DFT results

hexagonal Y₂Fe₁₇ (P6₃/mmc)
functional: DFT (r2SCAN)
convex hull distance ΔE_hull: 12 meV per atom
crystal binding energy relative to isolated atoms: 4.60 eV per atom
electronic DOS g(EF): 0.54 per eV per atom
bare Sommerfeld coefficient: 24.1 mJ/(mol K²)
density: 7.16 g/cm³
lab value: density = 7.266 g/cm³ (Th2Ni17 type, X-ray density)